DFT results

- triclinic ZnVSF₅ (space group #2): r²SCAN+U elastic shear modulus 9.6 GPa, Young's modulus E 23.5 GPa, Poisson coefficient 0.22, calculated density 2.58 g/cc, incompressibility K 6.1 GPa, universal anisotropy factor AU 18
- cubic Ca₂ZnSn (space group #225): r2SCAN elastic shear modulus 30.7 GPa, Young's modulus E 72.7 GPa, Poisson coefficient 0.19, calculated density 4.13 g/cc, incompressibility K 38.5 GPa, universal anisotropy factor AU 0.15
- trigonal LaMg₂P₂ (space group #164): r2SCAN elastic shear modulus 48.7 GPa, Young's modulus E 120 GPa, Poisson coefficient 0.23, calculated density 3.71 g/cc, incompressibility K 73.3 GPa, universal anisotropy factor AU 0.26
- cubic Ni₇BeSi₁₆ (space group #225): r2SCAN elastic shear modulus 49 GPa, Young's modulus E 132 GPa